First-principles data

compound & space group & functional & total magnetic moment per atom [Bohr magnetons per atom] \\
\hline
trigonal B2 Rh2 Sc1 & P3$_1$ & r²SCAN & 0.00 \\